Calculated properties

compound	symmetry	system	method	remark	result
magnesium mercury telluride Mg$_2$HgTe$_3$	Cc	dysprosium substitutional on mercury, in the growth that favours it most	r2SCAN+rVV10 with HSE06 band edges	-	E$_{form}$ at the VBM (q = +1) 0.17 eV; E$_{form}$ at the VBM (q = -1) 3.45 eV
Ti$_5$Si$_3$ (10$\bar{1}$0) [P6$_3$/mcm]/BiVO$_4$ (010) [C2/c] junction	-	-	r2SCAN+rVV10	-	shortest interatomic distance across the interface 1.95 angstrom; interface dipole potential step ΔV -1.41 eV
intermetallic Y$_3$Fe$_2$Au	P4/mmm	-	PBEsol	doubtful: the cell's symmetry or starting geometry may have kept it from a lower structure	magnetic moment 0.59 μB/atom
intermetallic YTiVIr$_2$	I$\bar{4}$m2	on the lattice of YTiNbIr2	r2SCAN	-	density of states within about 0.2 eV of the Fermi energy 0.721 states/eV per atom
copper gallium aluminum telluride CuGa$_4$AlTe$_8$	P$\bar{4}$2m	-	r2SCAN	-	lowest optical phonon frequency at Γ (imaginary shown as negative) 46.78 1/cm
intermetallic Mg$_6$HgPb$_2$	P$\bar{6}$2m	-	r2SCAN	-	Hg 5d PDOS at E$_F$ (states/eV/Hg atom) 0.005; Pb 6s PDOS at E$_F$ (states/eV/Pb atom) 0.021; Pb 6p PDOS at E$_F$ (states/eV/Pb atom) 0.38
LiOH (001) [P4/nmm]/Ba$_2$ZrS$_4$ (001) [I4/mmm] junction	-	-	r2SCAN+rVV10	-	ideal work of separation (W$_{sep}$) 0.52 J m-2; shortest interatomic distance across the interface 2.10 angstrom; interface dipole potential step ΔV -1.10 eV
Cu2Te2O5Br2	P-4	-	r2SCAN	-	magnetic moment 0.00 μB/atom
HS$_2$Ta	R3m	-	r2SCAN+D3(BJ)	-	electron effective mass 0.66 m_0
calcium indium nitride Ca$_3$InN$_3$	Cmcm	-	r2SCAN	-	single-axis rms displacement u$_{rms}$ (Ca, 0 K) 0.048 angstrom; single-axis rms displacement u$_{rms}$ (In, 0 K) 0.037 angstrom; single-axis rms displacement u$_{rms}$ (N, 0 K) 0.061 angstrom
BLa$_3$O$_9$Te	P6$_3$	hole carriers	r2SCAN + SOC	The holes are so heavy that they may hop rather than move in bands, which the calculation assumes	thermopower at 600 K for a doping level of 1e+18 cm⁻³ 861 μV/K; thermopower at 600 K for a doping level of 1e+19 cm⁻³ 662 μV/K; thermopower at 600 K for a doping level of 1e+20 cm⁻³ 464 μV/K; thermopower at 600 K for a doping level of 1e+21 cm⁻³ 269 μV/K
intermetallic ZrCuZn$_3$	P2$_1$/m	-	r2SCAN	-	reflectivity at 450 nm 47 %; reflectivity at 550 nm 49 %; reflectivity at 633 nm 54 %; reflectivity at 650 nm 55 %
NiS	P42/mnm	-	r2SCAN	-	electric field gradient V$_{zz}$ at Ni 3.77 ×10²¹ V/m²; η$_Q$(Ni) 0.60; magnitude of the Ni quadrupole coupling constant 14.8 MHz; highest NQR transition frequency for Ni 7.82 MHz; electric field gradient V$_{zz}$ at S -0.97 ×10²¹ V/m²; η$_Q$(S) 0.35
zirconium titanium telluride ZrTi$_2$Te	Cmcm	-	r2SCAN	-	K$_0$ 115 GPa
Ag2ZnO4	I41/a	holes	HSE06 + SOC	-	thermopower at 300 K for a doping level of 1e+18 cm⁻³ 734 μV/K; thermopower at 300 K for a doping level of 1e+19 cm⁻³ 536 μV/K; thermopower at 300 K for a doping level of 1e+20 cm⁻³ 339 μV/K; thermopower at 300 K for a doping level of 1e+21 cm⁻³ 148 μV/K
wolframite-type MgO$_4$W	P2/c	tungsten vacancy	r2SCAN with HSE06 band edges	further charges may be stable	zero-phonon line for hole capture in charge state -2 2.78 eV; relaxation energy for hole capture in charge state -2 1.22 eV; vertical emission energy for radiative hole capture by the -2 state 1.56 eV; 300 K emission peak width (FWHM) for capture of a VBM hole by the -2 charge state 0.63 eV